Calculations on cheremnykhite (Pb₃Zn₃V₂TeO₁₄) with HSE06 hybrid DFT yield a unit cell volume of 341.3 Å³ and a number of formula units Z of 1. Calculations on orthorhombic Zr₅TiNbBi (Amm2) with DFT (PBEsol) yield a unit cell volume of 337.0 Å³ and a number of formula units Z of 2. With r2SCAN meta-GGA, we obtain for orthorhombic La₄ZnSn₃ (Pmm2) a unit cell volume of 251.5 Å³ and a number of formula units Z of 1. Calculations on ZnSnO3 (C2/m) with PBE+D3 yield a volume of the conventional unit cell of 254.5 Å³ and a number of formula units Z of 4.